{"compound": "W3Ta", "space_group": "Cmcm, No. 63", "method": "r²SCAN", "remark": "without LO-TO splitting", "top optical phonon [cm-1]": 216}
{"compound": "Al3GaAs4", "space_group": "P-43m, No. 215", "method": "PBEsol", "remark": "without LO-TO splitting", "top optical phonon [cm-1]": 372}
{"compound": "NaFe2HP2O8", "space_group": "P-1, No. 2", "method": "r2SCAN+U", "remark": "without LO-TO splitting", "top optical phonon [cm-1]": 2975}
{"compound": "CuFe2O10P2", "space_group": "P21/c, No. 14", "method": "r2SCAN+U", "remark": "has imaginary modes; without LO-TO splitting", "top optical phonon [cm-1]": 1074}
{"compound": "ZnHgCd2S4", "space_group": "R3m, No. 160", "system": "[1-100] axis strained uniaxially by +3%", "method": "PBEsol", "remark": "without LO-TO splitting", "top optical phonon [cm-1]": 318}
{"compound": "γ-MoC", "method": "HSE03", "remark": "without LO-TO splitting", "top optical phonon [cm-1]": 623}
{"compound": "Al3As2Sb", "space_group": "I-4m2", "system": "at 2 GPa", "method": "r²SCAN", "remark": "without LO-TO splitting", "top optical phonon [cm-1]": 385}
{"compound": "Sc2SeI4", "space_group": "I4/mmm, No. 139", "method": "PBEsol", "remark": "without LO-TO splitting", "top optical phonon [cm-1]": 142}
{"compound": "Ti2Y2O5S2", "space_group": "I4/mmm, No. 139", "method": "r²SCAN", "remark": "without LO-TO splitting", "top optical phonon [cm-1]": 886}
{"compound": "Y3Ga5O12", "space_group": "Ia-3d", "method": "r²SCAN", "remark": "without LO-TO splitting", "top optical phonon [cm-1]": 750}
{"compound": "antiperovskite Mn4N", "system": "at a pressure of 12 GPa", "method": "PBEsol", "remark": "without LO-TO splitting", "top optical phonon [cm-1]": 707}
{"compound": "Al8Cu", "space_group": "I4/mmm, No. 139", "method": "PBEsol", "remark": "without LO-TO splitting", "top optical phonon [cm-1]": 318}
{"compound": "GaCoBa2", "space_group": "R3m, No. 160", "system": "uniaxial [11-20] strain of +1%, laterally clamped", "method": "PET-OMat-S (machine-learned potential)", "remark": "without LO-TO splitting", "top optical phonon [cm-1]": 172}
{"compound": "In2SbSe", "space_group": "P4/mmm, No. 123", "system": "keeping the In2SbTe lattice", "method": "PBEsol", "remark": "without LO-TO splitting", "top optical phonon [cm-1]": 134}
{"compound": "Cu2HgTe2", "space_group": "Pmmn", "method": "PBEsol", "remark": "without LO-TO splitting", "top optical phonon [cm-1]": 169}
{"compound": "CdPbBr2I2", "space_group": "C2/m, No. 12", "method": "rVV10", "remark": "without LO-TO splitting", "top optical phonon [cm-1]": 129}
{"compound": "Ag2SnF6", "space_group": "P42/mnm", "method": "r²SCAN", "remark": "has imaginary modes; without LO-TO splitting", "top optical phonon [cm-1]": 567}
{"compound": "Ga4P2AsSb", "space_group": "I-4, No. 82", "method": "PET-OMAD-S (machine-learned potential)", "remark": "without LO-TO splitting", "top optical phonon [cm-1]": 355}
{"compound": "TiPtAl2", "space_group": "P21/m", "method": "PBEsol", "remark": "without LO-TO splitting", "top optical phonon [cm-1]": 376}
{"compound": "Pb2Al6Mn", "space_group": "P-62m, No. 189", "method": "MACE-MPA-0 (machine-learned potential)", "remark": "doubtful: it relaxed to a cell whose proportions differ from the given one's by over 8%; without LO-TO splitting", "top optical phonon [cm-1]": 263}
{"compound": "Al2BeSiN4", "space_group": "I-42m, No. 121", "method": "r²SCAN", "remark": "without LO-TO splitting", "top optical phonon [cm-1]": 821}
{"compound": "SrGeF", "space_group": "R-3m, No. 166", "method": "r²SCAN", "remark": "without LO-TO splitting", "top optical phonon [cm-1]": 281}
{"compound": "CdAg2GeSeTe3", "space_group": "Cm, No. 8", "method": "MACE-MPA-0 (machine-learned potential)", "remark": "without LO-TO splitting", "top optical phonon [cm-1]": 201}
{"compound": "Sn7S2SeTe4", "space_group": "R3m", "method": "PET-MAD-S 1.6 (machine-learned potential)", "remark": "without LO-TO splitting", "top optical phonon [cm-1]": 203}